Computed values

We ran revTPSS on rhombohedral sodium ytterbium sulfide (NaYbS₂) (R-3m, #166) and found that its volume of the conventional unit cell (hexagonal axes) is 265.3 Å³ and its number of atoms in the cell is 12.
We ran BEEF-vdW on HfSn2GeO8 (Imm2) and found that its volume of the unit cell (24 atoms) is 288.1 Å³.
We ran HSEsol on ZnAuSCl (Pmc21) and found that its volume of the unit cell (Z = 2) is 195.6 Å³.
We ran rigid-ion Morse (force field) on trigonal GeSi₃O₈ (P3, #143) and found that its volume of the unit cell (12 atoms) is 211.4 Å³.
When orthorhombic iron vanadium oxide (Fe₂VO₄) (Imma, #74) is calculated with r2SCAN, the unit cell volume (28 atoms) is 294.0 Å³.
We ran PBEsol on tetragonal calcium cobalt nickel silicide (CaCoNiSi₂) (I-4m2, #119) and found that its unit-cell volume (Z = 2) is 146.5 Å³.
We ran PBE on rutile (TiO₂) and found that its unit cell volume is 63.98 Å³, its number of formula units Z is 2 and its volume per atom is 10.66 Å³.
We ran r2SCAN on rhombohedral rhodium platinum germanide (RhPt₂Ge₃) (R-3c, #167) and found that its volume of the conventional unit cell (hexagonal axes, Z = 6) is 600.5 Å³.
When tetragonal SrMgZn intermetallic (P4/nmm, #129) is calculated with PET-OMat-S (machine-learned potential), the unit cell volume is 172.2 Å³ and the number of formula units Z is 2.
We ran PBEsol on monoclinic nickel niobium oxide (NiNb₂O₆) (C2/m, #12) and found that its volume of the unit cell is 213.0 Å³ and its number of formula units Z is 2.
We ran LDA on tetragonal Ni₂WCu intermetallic (P4/mmm, #123) and found that its unit-cell volume (Z = 1) is 46.24 Å³.
We ran PBE on GaAl3O6 (R32) and found that its volume of the unit cell (hexagonal axes, 60 atoms) is 545.6 Å³.
We ran LDA on tetragonal Sc₃MoRu₂ intermetallic (P4/mmm, #123) and found that its unit cell volume (6 atoms) is 96.51 Å³.
When AgZnP (F-43m) is calculated with AM05, the volume of the unit cell is 204.7 Å³ and the number of formula units Z is 4.
We ran PBE on orthorhombic strontium silver germanide (SrAgGe) (Pnma, #62) and found that its conventional cell volume is 295.3 Å³ and its number of atoms in the cell is 12.
We ran r2SCAN+rVV10 on Bi2Te3 (P-3m1) and found that its conventional cell volume (Z = 1) is 178.3 Å³ and its volume per atom is 35.66 Å³.
We ran PET-OMat-S+D3(BJ) (machine-learned potential) on orthorhombic beryllium zinc magnesium sulfide (BeZnMg₆S₈) (Amm2, #38) and found that its cell volume V is 662.8 Å³, its number of formula units Z is 2 and its volume per atom is 20.71 Å³.
When orthorhombic TlPSe₂S (Immm, #71) is calculated with HSE06, the cell volume V (Z = 4) is 587.6 Å³ and the volume per atom is 29.38 Å³.
When tetragonal lanthanum manganese phosphide (LaMn₄P₄) (I4/m, #87) is calculated with PBE, the cell volume V (Z = 2) is 255.1 Å³.
We ran PW91 on monoclinic WTa₇ intermetallic (P2/m, #10) and found that its cell volume (8 atoms) is 143.8 Å³.
When monoclinic Zn₂Y₂Cu₂As₃P (Cm, #8) is calculated with PBEsol, the unit cell volume is 369.0 Å³ and the number of atoms in the cell is 20.
When hexagonal nickel palladium silicide (NiPdSi) (P-62m, #189) is calculated with PBEsol, the unit cell volume is 110.7 Å³ and the number of formula units Z is 3.
We ran PBE on Cr6Co7Ga16 (Fm-3m) and found that its unit cell volume is 1601 Å³ and its number of formula units Z is 4.
When orthorhombic Pt₃Cd intermetallic (Cmmm, #65) is calculated with r2SCAN, the cell volume V (Z = 2) is 128.0 Å³ and the volume per atom is 16.00 Å³.
We ran r2SCAN+D3(BJ) on monoclinic GaAl₃N₃As (Pm, #6) and found that its cell volume V is 103.9 Å³ and its number of atoms in the cell is 8.
We ran r2SCAN+rVV10 on triclinic lanthanum tungsten oxide (LaWO₅) (P1, #1) and found that its cell volume is 354.8 Å³, its number of atoms in the cell is 28 and its volume per atom is 12.67 Å³.
When cubic FeCoMn₂ intermetallic (F-43m, #216) is calculated with PBE, the unit-cell volume is 182.6 Å³, the number of atoms in the cell is 16 and the volume per atom is 11.41 Å³.
We ran r2SCAN-L on orthorhombic calcium tin selenide (CaSn₃Se₄) (Cmmm, #65) and found that its conventional cell volume (Z = 2) is 439.1 Å³.
We ran PET-MAD-S 1.6 (machine-learned potential) on hexagonal cesium cadmium bromide (CsCdBr₃) (P6₃/mmc, #194) and found that its volume of the conventional unit cell is 350.7 Å³, its number of atoms in the cell is 10 and its volume per atom is 35.07 Å³.
We ran Stillinger-Weber (force field) on sphalerite-type CdTe and found that its unit cell volume is 271.9 Å³ and its number of formula units Z is 4.
We ran vdW-DF-cx on CdZnGeS4 (I-4) and found that its conventional cell volume is 305.8 Å³ and its number of atoms in the cell is 14.
When monoclinic lanthanum osmium oxide (LaOsO₄) (C2/c, #15) is calculated with r2SCAN, the volume of the unit cell (24 atoms) is 307.7 Å³.